DFT results

formula; space group; method; remark; result
RbO₄Cl; I4̄2m, #121; DFT-LDA; -; "conventional cell volume 208.8 Å³; number of formula units Z 2; volume per atom 17.40 Å³"
Cd₃Zn₃S₄Se₂; C2, #5; Stillinger-Weber (force field); -; "conventional cell volume 556.6 Å³; number of formula units Z 2"
V3Mn2Al2; R-3m; DFT (PBEsol); -; unit cell volume (hexagonal axes, 21 atoms) 262.0 Å³
TiNbMo2O6; R3; DFT (PBEsol); doubtful; volume of the unit cell (hexagonal axes, Z = 3) 319.1 Å³
Sr₂Co₃O₅; C2/m, #12; PBE+U; -; "unit-cell volume 558.8 Å³; number of formula units Z 4; volume per atom 13.97 Å³"
Cs₂SiH₆; Fm3̄m, #225; r2SCAN meta-GGA; -; "volume of the conventional unit cell 619.4 Å³; number of atoms in the cell 36; volume per atom 17.20 Å³"
FrFe2Cl7; P2/c; r2SCAN+U; -; "cell volume V (Z = 2) 559.0 Å³; volume per atom 27.95 Å³"
LaMn₂Ge₂; I4/mmm, #139; r2SCAN meta-GGA; -; "unit cell volume (10 atoms) 197.3 Å³; volume per atom 19.73 Å³"